DFT results

Calculations on Ga4SnO8 (space group C2/m) with GFN1-xTB (tight binding) yield a volume of the unit cell (Z = 2) of 299.7 Å³.